Simulation summary

Formula & Method & Remark & Result & expt. \\
\hline
Ag(001) on NaCl(001) (rock salt structure) & r2SCAN+rVV10 with HSE06 band edges & - & n-type Schottky barrier height 2.62 eV & Ag on NaCl: Schottky barrier for electrons = 4.3 eV (single crystal, evaporated Ag on cleaved face, from threshold wavelength only, internal photoemission) \\
TaRu(110)/Mg$_{3}$BN$_{3}$(10$\bar{1}$2) interface & r2SCAN+rVV10 with HSE06 band edges & this method failed a lab check: a barrier's change between two metals on one substrate & n-type Schottky barrier height 0.414 eV; p-type Schottky barrier height 2.16 eV & - \\
tetragonal Ti₅Si₄ (100) contact to cubic K₂PtCl₆ (111) & r2SCAN+rVV10 with HSE06 band edges & this method failed a lab check: a barrier's change between two metals on one substrate & n-type Schottky barrier height 0.162 eV; p-type Schottky barrier height 2.76 eV & - \\
NbO/BeTe(001) contact & r2SCAN with HSE06 band edges & this method failed its lab check & n-type Schottky barrier height 2.05 eV; p-type Schottky barrier height 0.36 eV & - \\
Ta$_{2}$GaC(0001)/LiBr(100) interface & r2SCAN+rVV10 with HSE06 band edges & this method failed a lab check: a barrier's change between two metals on one substrate & n-type Schottky barrier height 1.96 eV; p-type Schottky barrier height 4.17 eV & - \\
Pd(111)/SrGeTeO$_{6}$(0001) interface & r2SCAN+rVV10 with HSE06 band edges & this method failed a lab check: a barrier's change between two metals on one substrate & n-type Schottky barrier height 3.71 eV; p-type Schottky barrier height 1.54 eV & - \\
Au(111)/La$_{2}$Zr$_{2}$O$_{7}$(110) interface & r2SCAN+rVV10 with HSE06 band edges & this method failed a lab check: a barrier's change between two metals on one substrate & n-type Schottky barrier height 2.73 eV; p-type Schottky barrier height 2.81 eV & - \\
FeB4 on 3C-SiC(110) & r2SCAN with HSE06 band edges & this method failed its lab check & n-type Schottky barrier height 0.51 eV; p-type Schottky barrier height 1.71 eV & - \\
Zr$_{3}$Au/Si(110) contact & r2SCAN with HSE06 band edges & this method failed its lab check & n-type Schottky barrier height 0.31 eV; p-type Schottky barrier height 0.81 eV & - \\
Nb$_{3}$Sn(110)/rhombohedral LaAlO$_{3}$(11$\bar{2}$0) interface & r2SCAN+rVV10 with HSE06 band edges & this method failed a lab check: a barrier's change between two metals on one substrate & n-type Schottky barrier height 1.02 eV; p-type Schottky barrier height 4.23 eV & - \\
interface between Ta(110) and YF$_{3}$(001) & r2SCAN+rVV10 with HSE06 band edges & - & n-type Schottky barrier height 3.47 eV & - \\
ScGe/6H-SiC(000$\bar{1}$) contact & r2SCAN with HSE06 band edges & this method failed its lab check & n-type Schottky barrier height 1.15 eV; p-type Schottky barrier height 1.76 eV & - \\
amorphous Hf0.7Al0.3O1.85 on GaAs & r2SCAN with hybrid band edges & a learned potential made the glass; this method failed its lab check & barrier height for electrons going from GaAs to Hf$_{0.7}$Al$_{0.3}$O$_{1.85}$ 2.149 eV; barrier height for holes going from GaAs to Hf$_{0.7}$Al$_{0.3}$O$_{1.85}$ 2.997 eV & - \\
interface between Ni(111) and KBr(001) & r2SCAN+rVV10 with HSE06 band edges & - & n-type Schottky barrier height 2.13 eV & - \\
Cmcm ZrSi2(010) on Fm-3m NaCl(100) & r2SCAN+rVV10 with HSE06 band edges & this method failed a lab check: a barrier's change between two metals on one substrate & n-type Schottky barrier height 1.46 eV; p-type Schottky barrier height 5.23 eV & - \\
Bi/InAlP$_{2}$(110) contact & r2SCAN with HSE06 band edges & this method failed a lab check: a barrier's change between two contacts on one III–V crystal; this method failed a lab check: a barrier's change between two nitrides or other such compounds on Si or Ge & n-type Schottky barrier height 1.21 eV; p-type Schottky barrier height 1.03 eV & - \\
Pm-3m TiRu(110) on I-42d CuInTe2(110) & r2SCAN+rVV10 with HSE06 band edges & this method failed a lab check: a barrier's change between two metals on one substrate & n-type Schottky barrier height 0.0677 eV; p-type Schottky barrier height 0.764 eV & - \\
Sc$_{3}$In/AlN(0001) contact & r2SCAN with HSE06 band edges & this method failed its lab check & n-type Schottky barrier height 2.75 eV; p-type Schottky barrier height 2.86 eV & - \\
NbRh$_{3}$(100)/cubic C(100) interface & r2SCAN+rVV10 with HSE06 band edges & this method failed a lab check: a barrier's change between two metals on one substrate & n-type Schottky barrier height 4.39 eV; p-type Schottky barrier height 0.917 eV & - \\
Au/InGaAs$_{2}$(001) contact & r2SCAN with HSE06 band edges & this method failed a lab check: a barrier's change between two contacts on one III–V crystal; this method failed a lab check: a barrier's change between two nitrides or other such compounds on Si or Ge & n-type Schottky barrier height 0.09 eV; p-type Schottky barrier height 0.43 eV & - \\
ErSb/6H-SiC(0001) contact & r2SCAN with HSE06 band edges & this method failed its lab check; 4f levels left out & n-type Schottky barrier height 1.38 eV; p-type Schottky barrier height 1.53 eV & - \\
ErSi/Si(100) contact, with Te segregation & r2SCAN with HSE06 band edges & this method failed its lab check; 4f levels left out & n-type Schottky barrier height 0.35 eV; p-type Schottky barrier height 0.77 eV & - \\
YbPd(110)/AlF$_{3}$(01$\bar{1}$2) interface, fit 2 & r2SCAN+rVV10 with HSE06 band edges & this method failed a lab check: a barrier's change between two metals on one substrate & n-type Schottky barrier height 3.44 eV; p-type Schottky barrier height 7.30 eV & - \\
CoSi$_{2}$(111)/hexagonal BN(0001) interface & r2SCAN+rVV10 with HSE06 band edges & this method failed a lab check: a barrier's change between two metals on one substrate & n-type Schottky barrier height 3.67 eV; p-type Schottky barrier height 1.85 eV & - \\